Calculated properties

MgTi2O5 (space group C2/c) | r2SCAN | lattice vibrational entropy at 50 K: 3.2 J/(mol K) | lattice vibrational entropy at 100 K: 20.0 J/(mol K) | lattice vibrational entropy at 200 K: 72.0 J/(mol K) | lattice vibrational entropy at 298 K: 124.0 J/(mol K) | lattice vibrational entropy at 600 K: 240.8 J/(mol K) | lattice vibrational entropy at 1000 K: 336.8 J/(mol K) [lab value: MgTi2O5 (Cmcm): standard entropy 127.3 J/(mol K) (298 K)]
Bi₂NiO₆ (space group Pnnm) | r²SCAN+U | lattice vibrational entropy at 50 K: 13.5 J/(mol K) | lattice vibrational entropy at 100 K: 47.7 J/(mol K) | lattice vibrational entropy at 200 K: 122.4 J/(mol K) | lattice vibrational entropy at 298 K: 186.3 J/(mol K) | lattice vibrational entropy at 600 K: 324.9 J/(mol K) | lattice vibrational entropy at 1000 K: 434.7 J/(mol K)
AgCrZrS₄ (space group Imma) | r2SCAN | lattice vibrational entropy at 50 K: 25.2 J/(mol K) | lattice vibrational entropy at 100 K: 70.0 J/(mol K) | lattice vibrational entropy at 200 K: 151.2 J/(mol K) | lattice vibrational entropy at 298 K: 211.4 J/(mol K) | lattice vibrational entropy at 600 K: 326.9 J/(mol K) | lattice vibrational entropy at 1000 K: 415.1 J/(mol K)
hexagonal ZnIn₂S₄ (space group P3̄m1) | r²SCAN+rVV10 | lattice vibrational entropy at 50 K: 35.0 J/(mol K) | lattice vibrational entropy at 100 K: 86.1 J/(mol K) | lattice vibrational entropy at 200 K: 171.5 J/(mol K) | lattice vibrational entropy at 298 K: 233.1 J/(mol K) | lattice vibrational entropy at 600 K: 349.3 J/(mol K) | lattice vibrational entropy at 1000 K: 436.8 J/(mol K)
Rb₂AgVS₄ (space group Fddd) | r²SCAN+rVV10 | lattice vibrational entropy at 50 K: 57.6 J/(mol K) | lattice vibrational entropy at 100 K: 127.2 J/(mol K) | lattice vibrational entropy at 200 K: 229.6 J/(mol K) | lattice vibrational entropy at 298 K: 299.2 J/(mol K) | lattice vibrational entropy at 600 K: 432.0 J/(mol K) | lattice vibrational entropy at 1000 K: 532.0 J/(mol K)
Au₂O₃ (space group Fdd2) | r2SCAN | lattice vibrational entropy at 50 K: 11.0 J/(mol K) | lattice vibrational entropy at 100 K: 33.0 J/(mol K) | lattice vibrational entropy at 200 K: 73.5 J/(mol K) | lattice vibrational entropy at 298 K: 107.5 J/(mol K) | lattice vibrational entropy at 600 K: 182.0 J/(mol K) | lattice vibrational entropy at 1000 K: 243.0 J/(mol K) [lab value: standard entropy 125 J/(mol K) (298 K)]
CsGdS₂ (space group R3̄m) | r²SCAN+rVV10 | lattice vibrational entropy at 50 K: 23.2 J/(mol K) | lattice vibrational entropy at 100 K: 59.6 J/(mol K) | lattice vibrational entropy at 200 K: 114.8 J/(mol K) | lattice vibrational entropy at 298 K: 151.6 J/(mol K) | lattice vibrational entropy at 600 K: 219.6 J/(mol K) | lattice vibrational entropy at 1000 K: 270.0 J/(mol K)
ScRuSbO6 (space group P42nm) | r2SCAN | lattice vibrational entropy at 50 K: 5.4 J/(mol K) | lattice vibrational entropy at 100 K: 27.0 J/(mol K) | lattice vibrational entropy at 200 K: 88.2 J/(mol K) | lattice vibrational entropy at 298 K: 146.7 J/(mol K) | lattice vibrational entropy at 600 K: 278.1 J/(mol K) | lattice vibrational entropy at 1000 K: 387.0 J/(mol K)